DFT results

crystal & space group & method & result \\
\hline
NiFe2 & Pnma & r²SCAN & volume of the conventional unit cell (Z = 4) 137.6 Å³; volume per atom 11.47 Å³ \\
Cu2CdSnS2Se2 & Fmm2 & LDA & volume of the conventional unit cell (Z = 4) 697.4 Å³ \\